First-principles data

4H-SiC, V_C-V_Si associate / hybrid DFT (HSE06) (remark: v_Si can rearrange into a lower defect) / pairing energy (positive means attraction) for Fermi level at the valence band maximum 1.97 eV / pairing energy (positive means attraction) for Fermi level in the middle of the gap 3.81 eV / pairing energy (positive means attraction) for neutral defects 4.36 eV
β-Ga2O3 (C2/m), C on O's site next to Hf on Ga's site / PBE0 (remark: C_O–Hf_Ga(+5) may not be converged; the host may rearrange around C_O–Hf_Ga(+5)) / pairing energy (positive means attraction) for (C_O–Hf_Ga)^{+5} formed from C_O^{+4} + Hf_Ga^{+1} -2.11 eV